Computed values

Formula	Symmetry	Functional	Result
zirconium ditelluride	P-3m1	PBE+D3(BJ)	unit cell volume 85.08 Å³; number of formula units Z 1
PZT 50/50	Amm2	SevenNet-l3i5 (machine-learned potential)	cell volume V 289.8 Å³; number of atoms in the cell 20
Nb2Se3S	P3m1	r2SCAN+rVV10	unit cell volume 129.7 Å³; number of formula units Z 1; volume per atom 21.62 Å³
CuNiCo4S8	F-43m	DFT (PBEsol)	unit cell volume 799.1 Å³; number of formula units Z 4
Th3InN	Pm-3m	r2SCAN meta-GGA	conventional cell volume 125.9 Å³; number of formula units Z 1
cesium perrhenate	Pnma	r2SCAN meta-GGA	volume of the conventional unit cell 493.7 Å³; number of formula units Z 4; volume per atom 20.57 Å³
CdHg4Te5	Imm2	Stillinger-Weber (force field)	unit-cell volume (20 atoms) 675.1 Å³
ZrO2	P42/nmc	DFT-LDA	unit-cell volume 64.07 Å³; number of atoms in the cell 6
In5SnSb3Te	P1	BEEF-vdW	cell volume 381.9 Å³; number of formula units Z 1
NiTa2Se2S3	Cmc2_1	r2SCAN+rVV10	unit cell volume (32 atoms) 666.9 Å³
Cu2NiAg3Al2	Pm	r2SCAN meta-GGA	volume of the unit cell 113.7 Å³; number of formula units Z 1
Sc4Rh2CuZn	R-3m	r2SCAN meta-GGA	unit cell volume (hexagonal axes, 24 atoms) 411.1 Å³
Mn4Co4CuSn	R-3m	DFT (PBE)	unit-cell volume (hexagonal axes) 379.8 Å³; number of atoms in the cell 30
K2Zn13Se14	P-4m2	r2SCAN+rVV10	unit cell volume 668.5 Å³; number of formula units Z 1
Mg6Ni8Zn8Ge7	Fm-3m	r2SCAN meta-GGA	volume of the conventional unit cell (116 atoms) 1692 Å³
CaCu7O12	Im-3	r2SCAN meta-GGA	unit cell volume 375.2 Å³; number of atoms in the cell 40
NiPdSi4	P4/mmm	OFR2	cell volume V 86.73 Å³; number of formula units Z 1; volume per atom 14.46 Å³
BaCa(O2)2	P2_1/c	r2SCAN meta-GGA	unit-cell volume 180.2 Å³; number of atoms in the cell 12
Cu3Ag	Pmm2	SevenNet-l3i5 (machine-learned potential)	volume of the unit cell 53.79 Å³; number of formula units Z 1
MgB2O4	Pc	r2SCAN+U	unit cell volume (14 atoms) 116.5 Å³; volume per atom 8.320 Å³
LiAg	I4_1/amd	DFT (PBE)	cell volume (Z = 4) 135.5 Å³; volume per atom 16.93 Å³
SmSI-type hafnium nitride chloride	-	PBE+D3(BJ)	cell volume V (hexagonal axes) 303.2 Å³; number of atoms in the cell 18
Cd4PbS5	R3m	r2SCAN meta-GGA	conventional cell volume (hexagonal axes, Z = 3) 815.3 Å³
Zr2Ti2CrN5	Immm	SevenNet-0 (machine-learned potential)	cell volume (Z = 2) 213.9 Å³; volume per atom 10.69 Å³